First-principles data

Os₄ThNa₂Si₂P₂ (space group Immm) by r2SCAN meta-GGA → energy of formation -0.20 eV/atom
NbAuZnAl (space group Pmmm) by r2SCAN meta-GGA → energy of formation -0.32 eV/atom
BiSn₂Sb₂ (space group R-3m) by r2SCAN+rVV10 → energy of formation 0.03 eV/atom
NbBe₅O₆ (space group C2/m) by r2SCAN+D3(BJ)-ATM → energy of formation -2.01 eV/atom
AgMg3Cr8F48 (space group P-1) by r2SCAN+U+rVV10 → energy of formation -2.47 eV/atom
ZnAu₂Cd₃ (space group P4/mmm) by DFT (PBEsol) → energy of formation -0.11 eV/atom
UB₆O₁₂ (space group Pc) by r2SCAN meta-GGA → energy of formation -2.66 eV/atom
Al₈In₈Ag₁₆OSe₃₁ (space group P1) by r2SCAN meta-GGA → energy of formation -0.66 eV/atom
Co₂CuCsCl₈ (space group R-3) by r2SCAN+U+rVV10 → energy of formation -1.05 eV/atom
PdNi₄Co₄ (space group I4/mmm) by r2SCAN meta-GGA → energy of formation 0.02 eV/atom
Fr2Cu2HfSe4 (space group C222) by r2SCAN+rVV10 → energy of formation -1.13 eV/atom
BiPdHf (space group P-62m) by LAK → energy of formation 0.01 eV/atom
AgNbZr (space group P4/nmm) by r2SCAN meta-GGA → energy of formation -0.07 eV/atom
Mg17Sb4Te11 (space group Imm2) by r2SCAN+rVV10 → energy of formation -0.82 eV/atom
ZrAuCsF₆ (space group C2) by BEEF-vdW (remark: doubtful: it relaxed to a cell whose proportions differ from the given one's by over 8%) → energy of formation -2.92 eV/atom
Ag₃Cu₃Pt₂ (space group R-3m), m/n superlattice, m = 1, n = 1 by PET-OMat-S (machine-learned potential) → energy of formation 0.01 eV/atom
CuIr₃La₂As₄ (space group P-4m2) by r2SCAN meta-GGA → energy of formation -0.86 eV/atom
ScBi₃O₆ (space group P2₁/c) by r2SCAN meta-GGA → energy of formation -1.85 eV/atom
VTaTi₂N₆ (space group P-4m2) by r2SCAN meta-GGA → energy of formation -1.31 eV/atom
Li2NbVOs2Ge2 (space group P-4m2) by r2SCAN meta-GGA → energy of formation -0.39 eV/atom
Zn₂AuMg (space group I4/mmm) by PET-MAD-S 1.6 (machine-learned potential) → energy of formation -0.28 eV/atom
W₃VSe₆Te₂ (space group P-6m2) by DFT-LDA (remark: doubtful: it includes the strain energy of another functional's geometry) → energy of formation -0.50 eV/atom
Sn₂TiHfS₈ (space group P3m1) by mBEEF (remark: doubtful: it includes the strain energy of another functional's geometry) → energy of formation -0.97 eV/atom
Al₃Tb₅Ca (space group P6₃/mcm) by r2SCAN meta-GGA → energy of formation -0.32 eV/atom